Computed values

- C2H3K2O5P in P21/c, at 300 K: r2SCAN+rVV10 frequency at which the normalised accumulated lattice thermal conductivity for 100 nm crystallites reaches 50% 40 cm-1, frequency at which the normalised accumulated lattice thermal conductivity for 100 nm crystallites reaches 90% 144 cm-1
- NbS<sub>2</sub>Br<sub>2</sub> in C2/m, for T = 600 K: r2SCAN+rVV10 frequency at which the normalised accumulated lattice thermal conductivity for 100 nm crystallites reaches 50% 49 cm-1, frequency at which the normalised accumulated lattice thermal conductivity for 100 nm crystallites reaches 90% 105 cm-1
- BaCo4Sb2O12 in I4/m, at 600 K: r2SCAN+U frequency at which the normalised accumulated lattice thermal conductivity for 100 nm crystallites reaches 50% 112 cm-1, frequency at which the normalised accumulated lattice thermal conductivity for 100 nm crystallites reaches 90% 299 cm-1
- K<sub>2</sub>YbMgBi<sub>2</sub> in P-4m2, for T = 300 K: r2SCAN+rVV10 frequency at which the normalised accumulated lattice thermal conductivity for 100 nm crystallites reaches 50% 31 cm-1, frequency at which the normalised accumulated lattice thermal conductivity for 100 nm crystallites reaches 90% 83 cm-1